DFT results

- ZrMoB2 [Pmc21]: DFT (r2SCAN) unit cell volume 94.16 Å³, number of formula units Z 2, volume per atom 11.77 Å³
- P1 S2 Sc4 Si1 [F222, orthorhombic]: PET-OMat-S (machine-learned potential) unit cell volume (32 atoms) 599.2 Å³
- Au2 Ca1 Ga2 Sr1 [P$\bar{3}$m1, trigonal]: DFT (PBEsol) unit cell volume 134.6 Å³, number of formula units Z 1
- hafnium phosphide [Fm$\bar{3}$m, cubic]: DFT (r2SCAN) unit cell volume (Z = 4) 142.6 Å³
- FrTlF3 [Fm-3m]: DFT (r2SCAN) unit cell volume 893.6 Å³, number of atoms in the cell 40, volume per atom 22.34 Å³
- La3ScTe4 [Cmmm]: r2SCAN+rVV10 unit cell volume 506.4 Å³, number of formula units Z 2
- Co2 Fe1 Ga2 Ir2 Mn1 [P$\bar{4}$m2, tetragonal]: BEEF-vdW unit cell volume 105.2 Å³, number of formula units Z 1, volume per atom 13.16 Å³
- Ag1 La3 Se7 Sn1 [P6$_3$, hexagonal]: r2SCAN+rVV10 unit cell volume 637.0 Å³, number of atoms in the cell 24
- Be1 Cd1 Se4 Ti1 [I$\bar{4}$, tetragonal]: DFT (PBEsol) unit cell volume 343.3 Å³, number of formula units Z 2
- rutile VO2 [P42/mnm]: PBEsol+U (remark: doubtful: the run may have ended in a false, metastable or unconverged electronic or spin state) unit cell volume (Z = 2) 59.15 Å³
- tau-MnAl [P4/mmm]: DFT (r2SCAN) unit cell volume (Z = 1) 27.78 Å³
- Cu1 Ga1 O1 S1 [P3m1, trigonal]: PBE+U unit cell volume (4 atoms) 63.03 Å³
- Al2 As1 B2 N3 [Pmm2, orthorhombic]: PET-OMat-S (machine-learned potential) unit cell volume 80.52 Å³, number of formula units Z 1
- TaZr3Si4 [Pm]: MACE-MPA-0 (machine-learned potential) unit cell volume 271.8 Å³, number of atoms in the cell 16, volume per atom 16.99 Å³
- CuCd3AlTe5 [P1]: r2SCAN+rVV10 unit cell volume (20 atoms) 626.4 Å³
- Cl2 Cu2 O1 [I4$_1$/amd, tetragonal]: DFT (PBE) unit cell volume (20 atoms) 382.8 Å³